With r2SCAN+rVV10, we obtain for (H$_{3}$O)Ag(HSO$_{4}$)$_{2}$ (#14) a minimum hydrogen–oxygen bond distance d$_{min}$ of 1.00 Å, a minimum sulfur–oxygen bond distance d$_{min}$ of 1.44 Å and a minimum silver–oxygen bond distance d$_{min}$ of 2.44 Å.
With r2SCAN+rVV10, we obtain for CsLiPaTe$_{4}$ (#11) a minimum lithium–tellurium bond distance d$_{min}$ of 2.62 Å, a minimum protactinium–tellurium bond distance d$_{min}$ of 2.93 Å and a minimum cesium–tellurium bond distance d$_{min}$ of 3.68 Å.
Calculations on Pt$_{2}$GaSi$_{2}$ (#194) with DFT-r2SCAN yield a minimum platinum–silicon bond distance d$_{min}$ of 2.42 Å and a minimum platinum–gallium bond distance d$_{min}$ of 2.67 Å.
With r2SCAN+rVV10, we obtain for K2ErTmTe4 (P2/m) a minimum thulium–tellurium bond distance d$_{min}$ of 3.05 Å, a minimum erbium–tellurium bond distance d$_{min}$ of 3.06 Å and a minimum potassium–tellurium bond distance d$_{min}$ of 3.47 Å.
Calculations on NaCuIrBr6 (P-31c) with r2SCAN+rVV10 yield a minimum iridium–bromine bond distance d$_{min}$ of 2.48 Å, a minimum copper–bromine bond distance d$_{min}$ of 2.57 Å and a minimum sodium–bromine bond distance d$_{min}$ of 2.91 Å.
With r2SCAN+rVV10, we obtain for NaTlTeCl$_{6}$ (#163) a minimum tellurium–chlorine bond distance d$_{min}$ of 2.56 Å, a minimum sodium–chlorine bond distance d$_{min}$ of 2.77 Å and a minimum thallium–chlorine bond distance d$_{min}$ of 3.13 Å.
Calculations on TiPdCuZn (F-43m) with DFT-r2SCAN yield a minimum palladium–zinc bond distance d$_{min}$ of 2.63 Å, a minimum titanium–copper bond distance d$_{min}$ of 2.63 Å and a minimum titanium–palladium bond distance d$_{min}$ of 2.63 Å.
Calculations on C$_{2}$H$_{8}$Cl$_{2}$MnN$_{4}$O$_{2}$ (#45) with r2SCAN+rVV10 yield a minimum nitrogen–hydrogen bond distance d$_{min}$ of 1.01 Å, a minimum carbon–oxygen bond distance d$_{min}$ of 1.26 Å, a minimum manganese–oxygen bond distance d$_{min}$ of 2.09 Å and a minimum hydrogen–chlorine bond distance d$_{min}$ of 2.36 Å.